Calculated properties

beta′-molybdic anhydride; PBEsol with ACBN0's U's; mean ACBN0 U_p of the most electronegative anion 7.9 eV